Calculated properties

## Al<sub>5</sub>Mo (space group P6<sub>3</sub>22)
DFT-r2SCAN results
interband part of Im ε(ω) at a photon energy of 3 eV: 30
interband part of Im ε(ω) at a photon energy of 5 eV: 15

## Al<sub>4</sub>Ni<sub>2</sub>ScY (space group Amm2)
DFT-r2SCAN results
interband part of Im ε(ω) at a photon energy of 3 eV: 11
interband part of Im ε(ω) at a photon energy of 5 eV: 10

## InCuNiNb (space group F-43m)
DFT-r2SCAN results
interband part of Im ε(ω) at a photon energy of 0.5 eV: 5.5
interband part of Im ε(ω) at a photon energy of 0.75 eV: 17
interband part of Im ε(ω) at a photon energy of 1 eV: 27
interband part of Im ε(ω) at a photon energy of 1.25 eV: 30
interband part of Im ε(ω) at a photon energy of 1.5 eV: 18
interband part of Im ε(ω) at a photon energy of 2 eV: 21

## Pd<sub>5</sub>YP (space group P4/mmm)
DFT-r2SCAN results
interband part of Im ε(ω) at a photon energy of 3 eV: 12
interband part of Im ε(ω) at a photon energy of 5 eV: 11